r²SCAN run on tetragonal Nb2Ir2Au (P4/mbm) finished: bare conduction-electron plasma energy Ep = 4.46 eV, minimum principal-axis bare plasma energy ħω_p,min = 4.27 eV, energy of the lowest-lying plasmon = 12.88 eV, solar absorptance of an opaque sample = 43 %, T_vis of a 10 nm film = 18 %, width of the hyperbolic region = 0.00 eV
r²SCAN run on tetragonal La2RhSn8 (P4/mmm) finished: bare conduction-electron plasma energy Ep = 3.67 eV, minimum principal-axis bare plasma energy ħω_p,min = 2.90 eV, energy of the lowest-lying plasmon = 13.87 eV, −Re(ε)/Im(ε) at a wavelength of 633 nm = 0.46, solar absorptance of an opaque sample = 30 %, T_vis of a 10 nm film = 17 %
r2SCAN+rVV10 run on tetragonal Ca2Au2Bi (P4/mbm) finished: bare conduction-electron plasma energy Ep = 5.26 eV, minimum principal-axis bare plasma energy ħω_p,min = 4.26 eV, energy of the lowest-lying plasmon = 2.61 eV, optical transparency window width ΔE above the plasmon = 0.00 eV, −Re(ε)/Im(ε) at a wavelength of 633 nm = 0.10, solar absorptance of an opaque sample = 36 %
r²SCAN run on Y6AgS5 (C2/m) finished: bare conduction-electron plasma energy Ep = 2.71 eV, minimum principal-axis bare plasma energy ħω_p,min = 2.34 eV, energy of the lowest-lying plasmon = 15.38 eV, −Re(ε)/Im(ε) at a wavelength of 633 nm = 0.92, solar absorptance of an opaque sample = 40 %, T_vis of a 10 nm film = 46 %
r²SCAN run on Y8Ru3Pt2 (Cmmm) finished: bare conduction-electron plasma energy Ep = 2.90 eV, minimum principal-axis bare plasma energy ħω_p,min = 2.62 eV, energy of the lowest-lying plasmon = 11.83 eV, solar absorptance of an opaque sample = 45 %, T_vis of a 10 nm film = 27 %, width of the hyperbolic region = 0.00 eV
r²SCAN run on cubic YRh4Sn (F-43m) finished: bare conduction-electron plasma energy Ep = 3.48 eV, energy of the lowest-lying plasmon = 11.16 eV, −Re(ε)/Im(ε) at a wavelength of 633 nm = 0.58, solar absorptance of an opaque sample = 33 %, T_vis of a 10 nm film = 20 %, mean imaginary part of the interband dielectric function from 800 to 2500 nm = 62
r²SCAN run on cubic WFe4Zn (F-43m) finished: bare conduction-electron plasma energy Ep = 3.15 eV, energy of the lowest-lying plasmon = 7.34 eV, solar absorptance of an opaque sample = 39 %, T_vis of a 10 nm film = 17 %, mean imaginary part of the interband dielectric function from 800 to 2500 nm = 50
r²SCAN run on tetragonal Sr2Au4ZnAl3 (P-4m2) finished: bare conduction-electron plasma energy Ep = 4.92 eV, minimum principal-axis bare plasma energy ħω_p,min = 3.98 eV, energy of the lowest-lying plasmon = 8.44 eV, −Re(ε)/Im(ε) at a wavelength of 633 nm = 0.79, solar absorptance of an opaque sample = 29 %, T_vis of a 10 nm film = 28 %
r²SCAN run on orthorhombic La2Al3Si (Pmm2) finished: bare conduction-electron plasma energy Ep = 3.15 eV, minimum principal-axis bare plasma energy ħω_p,min = 2.76 eV, energy of the lowest-lying plasmon = 13.13 eV, −Re(ε)/Im(ε) at a wavelength of 633 nm = 0.06, solar absorptance of an opaque sample = 48 %, T_vis of a 10 nm film = 30 %
r²SCAN run on cubic Sr2Ir2O7 (Fd-3m) finished: bare conduction-electron plasma energy Ep = 2.23 eV, energy of the lowest-lying plasmon = 1.94 eV, optical transparency window width ΔE above the plasmon = 0.13 eV, solar absorptance of an opaque sample = 53 %, T_vis of a 10 nm film = 86 %, mean imaginary part of the interband dielectric function from 800 to 2500 nm = 18
r²SCAN run on orthorhombic YPdAl (Pnma) finished: bare conduction-electron plasma energy Ep = 3.50 eV, minimum principal-axis bare plasma energy ħω_p,min = 2.81 eV, energy of the lowest-lying plasmon = 14.01 eV, −Re(ε)/Im(ε) at a wavelength of 633 nm = 0.12, solar absorptance of an opaque sample = 40 %, T_vis of a 10 nm film = 26 %
r²SCAN run on cubic CaMgTl2 (Fm-3m) finished: bare conduction-electron plasma energy Ep = 5.41 eV, energy of the lowest-lying plasmon = 10.60 eV, −Re(ε)/Im(ε) at a wavelength of 633 nm = 3.5, solar absorptance of an opaque sample = 17 %, T_vis of a 10 nm film = 50 %, mean imaginary part of the interband dielectric function from 800 to 2500 nm = 37
r²SCAN run on cubic TaWMoCr (F-43m) finished: bare conduction-electron plasma energy Ep = 6.36 eV, energy of the lowest-lying plasmon = 15.69 eV, solar absorptance of an opaque sample = 37 %, T_vis of a 10 nm film = 17 %, mean imaginary part of the interband dielectric function from 800 to 2500 nm = 38
r²SCAN run on Cu2GaAl (Pmmn) finished: bare conduction-electron plasma energy Ep = 5.81 eV, minimum principal-axis bare plasma energy ħω_p,min = 5.16 eV, energy of the lowest-lying plasmon = 15.97 eV, −Re(ε)/Im(ε) at a wavelength of 633 nm = 0.17, solar absorptance of an opaque sample = 29 %, T_vis of a 10 nm film = 9 %
r²SCAN run on hexagonal Y3AgCd3Ga2 (P-62m) finished: bare conduction-electron plasma energy Ep = 3.41 eV, minimum principal-axis bare plasma energy ħω_p,min = 2.45 eV, energy of the lowest-lying plasmon = 12.00 eV, solar absorptance of an opaque sample = 45 %, T_vis of a 10 nm film = 21 %, width of the hyperbolic region = 0.00 eV
r²SCAN run on orthorhombic Y3CoGe7 (Amm2) finished: bare conduction-electron plasma energy Ep = 3.76 eV, minimum principal-axis bare plasma energy ħω_p,min = 2.01 eV, energy of the lowest-lying plasmon = 16.24 eV, −Re(ε)/Im(ε) at a wavelength of 633 nm = 0.06, solar absorptance of an opaque sample = 38 %, T_vis of a 10 nm film = 18 %
r²SCAN run on tetragonal SrAu5In (I-4m2) finished: bare conduction-electron plasma energy Ep = 4.62 eV, minimum principal-axis bare plasma energy ħω_p,min = 4.38 eV, −Re(ε)/Im(ε) at a wavelength of 633 nm = 0.46, solar absorptance of an opaque sample = 33 %, T_vis of a 10 nm film = 26 %, width of the hyperbolic region = 0.00 eV
r²SCAN run on monoclinic Hf2NiGe2 (C2/m) finished: bare conduction-electron plasma energy Ep = 2.82 eV, minimum principal-axis bare plasma energy ħω_p,min = 2.68 eV, energy of the lowest-lying plasmon = 18.63 eV, solar absorptance of an opaque sample = 48 %, T_vis of a 10 nm film = 23 %, width of the hyperbolic region = 0.00 eV
r²SCAN run on YAg2Sn2 (I4/mmm) finished: bare conduction-electron plasma energy Ep = 4.14 eV, minimum principal-axis bare plasma energy ħω_p,min = 3.95 eV, energy of the lowest-lying plasmon = 12.61 eV, −Re(ε)/Im(ε) at a wavelength of 633 nm = 0.07, solar absorptance of an opaque sample = 44 %, T_vis of a 10 nm film = 28 %
r²SCAN run on ScHfCu2Al4 (Amm2) finished: bare conduction-electron plasma energy Ep = 3.38 eV, minimum principal-axis bare plasma energy ħω_p,min = 3.01 eV, energy of the lowest-lying plasmon = 15.61 eV, solar absorptance of an opaque sample = 44 %, T_vis of a 10 nm film = 22 %, width of the hyperbolic region = 0.00 eV
r²SCAN run on VNi12Sn3 (P4/mmm) finished: bare conduction-electron plasma energy Ep = 1.97 eV, minimum principal-axis bare plasma energy ħω_p,min = 1.43 eV, energy of the lowest-lying plasmon = 16.21 eV, −Re(ε)/Im(ε) at a wavelength of 633 nm = 0.44, solar absorptance of an opaque sample = 34 %, T_vis of a 10 nm film = 20 %
r²SCAN run on tetragonal Mg2ZnGa (P4/mmm) finished: bare conduction-electron plasma energy Ep = 9.53 eV, minimum principal-axis bare plasma energy ħω_p,min = 9.05 eV, energy of the lowest-lying plasmon = 12.58 eV, −Re(ε)/Im(ε) at a wavelength of 633 nm = 3.8, solar absorptance of an opaque sample = 14 %, T_vis of a 10 nm film = 34 %
r²SCAN run on monoclinic Ti2W2C3 (C2/m) finished: bare conduction-electron plasma energy Ep = 4.12 eV, minimum principal-axis bare plasma energy ħω_p,min = 3.34 eV, solar absorptance of an opaque sample = 46 %, T_vis of a 10 nm film = 21 %, width of the hyperbolic region = 0.00 eV, mean imaginary part of the interband dielectric function from 800 to 2500 nm = 26
r²SCAN run on trigonal TiV3Al2C2 (P3m1) finished: bare conduction-electron plasma energy Ep = 3.25 eV, minimum principal-axis bare plasma energy ħω_p,min = 1.80 eV, energy of the lowest-lying plasmon = 18.36 eV, solar absorptance of an opaque sample = 48 %, T_vis of a 10 nm film = 26 %, width of the hyperbolic region = 0.00 eV
r²SCAN run on V6AuGe (Pm-3) finished: bare conduction-electron plasma energy Ep = 1.82 eV, energy of the lowest-lying plasmon = 17.85 eV, solar absorptance of an opaque sample = 39 %, T_vis of a 10 nm film = 15 %, mean imaginary part of the interband dielectric function from 800 to 2500 nm = 48
r²SCAN run on monoclinic Sc2NiGa3 (Cm) finished: bare conduction-electron plasma energy Ep = 3.36 eV, minimum principal-axis bare plasma energy ħω_p,min = 3.04 eV, energy of the lowest-lying plasmon = 14.58 eV, solar absorptance of an opaque sample = 45 %, T_vis of a 10 nm film = 27 %, width of the hyperbolic region = 0.00 eV
r²SCAN run on orthorhombic NbRh2 (Cmmm) finished: bare conduction-electron plasma energy Ep = 4.15 eV, minimum principal-axis bare plasma energy ħω_p,min = 3.52 eV, energy of the lowest-lying plasmon = 9.83 eV, solar absorptance of an opaque sample = 36 %, T_vis of a 10 nm film = 10 %, width of the hyperbolic region = 0.00 eV
r²SCAN run on monoclinic Pd4CuAl (C2/m) finished: bare conduction-electron plasma energy Ep = 6.15 eV, minimum principal-axis bare plasma energy ħω_p,min = 5.77 eV, −Re(ε)/Im(ε) at a wavelength of 633 nm = 0.53, solar absorptance of an opaque sample = 34 %, T_vis of a 10 nm film = 29 %, width of the hyperbolic region = 0.00 eV
r²SCAN run on monoclinic La3Mg7Pt4 (C2/m) finished: bare conduction-electron plasma energy Ep = 3.33 eV, minimum principal-axis bare plasma energy ħω_p,min = 2.39 eV, energy of the lowest-lying plasmon = 12.16 eV, −Re(ε)/Im(ε) at a wavelength of 633 nm = 0.63, solar absorptance of an opaque sample = 36 %, T_vis of a 10 nm film = 33 %
r²SCAN run on Ta6W (C2/m) finished: bare conduction-electron plasma energy Ep = 6.80 eV, minimum principal-axis bare plasma energy ħω_p,min = 5.90 eV, energy of the lowest-lying plasmon = 23.06 eV, −Re(ε)/Im(ε) at a wavelength of 633 nm = 0.10, solar absorptance of an opaque sample = 34 %, T_vis of a 10 nm film = 33 %
r²SCAN run on tetragonal HfPtAu (P4/nmm) finished: bare conduction-electron plasma energy Ep = 4.43 eV, minimum principal-axis bare plasma energy ħω_p,min = 3.61 eV, energy of the lowest-lying plasmon = 11.68 eV, solar absorptance of an opaque sample = 55 %, T_vis of a 10 nm film = 30 %, width of the hyperbolic region = 0.00 eV
r²SCAN run on cubic Fe2ZrGe (Fm-3m) finished: bare conduction-electron plasma energy Ep = 2.66 eV, energy of the lowest-lying plasmon = 19.06 eV, solar absorptance of an opaque sample = 49 %, T_vis of a 10 nm film = 31 %, mean imaginary part of the interband dielectric function from 800 to 2500 nm = 30